DFT results

- monoclinic Ca$_{3}$BiMn$_{4}$O$_{12}$ (Pm, no. 6): r²SCAN+U volume of the unit cell 215.6 Å³, number of atoms in the cell 20
- monoclinic SrAgFeO$_{3}$ (P2/m, no. 10): SevenNet-0 (machine-learned potential) volume of the unit cell (Z = 2) 188.2 Å³
- HfVPd2Si4 (P4/mmm): PBEsol volume of the unit cell (Z = 1) 112.8 Å³
- monoclinic Ga$_{2}$AlBN$_{4}$ (Pm, no. 6): SevenNet-0 (machine-learned potential) volume of the unit cell (Z = 1) 78.66 Å³, volume per atom 9.833 Å³
- post-perovskite CaPtO$_{3}$: PBE volume of the unit cell 235.6 Å³, number of atoms in the cell 20
- trigonal HfZr$_{3}$Se$_{8}$ (P-3m1, no. 164): PBE+D3(BJ) volume of the unit cell 292.1 Å³, number of formula units Z 1
- trigonal ordered Cd$_{0.5}$Zn$_{0.5}$S$_{0.75}$Te$_{0.25}$ (P3m1, no. 156): LDA volume of the unit cell (8 atoms) 183.7 Å³
- Ca2SeTe (R3m): MACE-MPA-0 (machine-learned potential) volume of the unit cell (hexagonal axes, 12 atoms) 488.0 Å³, volume per atom 40.67 Å³
- orthorhombic Ga$_{3}$PAsSb (Imm2, no. 44): r2SCAN volume of the unit cell 285.3 Å³, number of formula units Z 2
- trigonal CdZn$_{3}$S$_{4}$ (P3m1, no. 156): LDA volume of the unit cell 157.7 Å³, number of formula units Z 1, volume per atom 19.71 Å³
- rhombohedral MgZrN$_{2}$ (R-3m, no. 166): HSE06 volume of the unit cell (hexagonal axes, Z = 3) 136.4 Å³
- cubic Ba$_{2}$GaBiO$_{6}$ (Fm-3m, no. 225): vdW-DF2 volume of the unit cell 618.7 Å³, number of formula units Z 4
- orthorhombic ordered In$_{0.8}$Al$_{0.2}$P (Imm2, no. 44): r2SCAN volume of the unit cell 491.9 Å³, number of atoms in the cell 20, volume per atom 24.59 Å³
- Ni21Zn2B6 (Fm-3m): r2SCAN volume of the unit cell 1115 Å³, number of formula units Z 4, volume per atom 9.610 Å³
- FeZn3Ge2O8 (P21/c): PBE+U volume of the unit cell (Z = 2) 328.2 Å³, volume per atom 11.72 Å³
- monoclinic Lu$_{3}$GaO$_{6}$ (P2$_{1}$/c, no. 14): HSE06 volume of the unit cell (20 atoms) 239.4 Å³
- Cu2CdGeSeS3 (Cm): HSE06 volume of the unit cell 334.1 Å³, number of formula units Z 2
- D019 Ti$_{3}$In: PBE volume of the unit cell 145.9 Å³, number of atoms in the cell 8, volume per atom 18.24 Å³
- orthorhombic RhB$_{2}$ (Pmmn, no. 59): TM volume of the unit cell 54.32 Å³, number of formula units Z 2
- tetragonal K$_{3}$O(N$_{3}$) (P4/mmm, no. 123): r²SCAN+rVV10 volume of the unit cell 145.4 Å³, number of atoms in the cell 7
- Sr2Rh9B6 (P6/mmm): r2SCAN volume of the unit cell (Z = 1) 235.4 Å³
- monoclinic Na$_{2}$TaO$_{3}$ (C2/m, no. 12): PBEsol volume of the unit cell (24 atoms) 280.0 Å³
- monoclinic ordered In$_{0.5}$Ga$_{0.5}$S (Cm, no. 8): LDA volume of the unit cell 164.4 Å³, number of atoms in the cell 8
- BrCs2INa2O (I4mm): r2SCAN volume of the unit cell 459.2 Å³, number of atoms in the cell 14
- HgI2 (Cmc21): MACE-MPA-0+D3(BJ) (machine-learned potential) volume of the unit cell 465.8 Å³, number of atoms in the cell 12, volume per atom 38.82 Å³
- AlPN2 (R3m): LDA volume of the unit cell (hexagonal axes, Z = 3) 121.3 Å³
- cubic Sn$_{4}$Ge$_{3}$C (P-43m, no. 215): SevenNet-0 (machine-learned potential) volume of the unit cell 206.8 Å³, number of atoms in the cell 8
- MgSiBi2 (P4/mmm): r2SCAN volume of the unit cell (Z = 1) 100.9 Å³, volume per atom 25.23 Å³
- CePt2 (Fd-3m): PET-OMATPES (a learned potential that was trained on r²SCAN), at its own relaxed structure and not DFT's volume of the unit cell 457.9 Å³, number of formula units Z 8
- tetragonal V$_{5}$Se$_{4}$ (I4/m, no. 87): LDA volume of the unit cell 271.0 Å³, number of formula units Z 2, volume per atom 15.05 Å³
- monoclinic Y$_{4}$Ru$_{4}$Ga (C2/m, no. 12): PBEsol volume of the unit cell (18 atoms) 371.2 Å³, volume per atom 20.62 Å³
- orthorhombic Al$_{3}$O$_{5}$ (Immm, no. 71): r2SCAN volume of the unit cell 144.3 Å³, number of formula units Z 2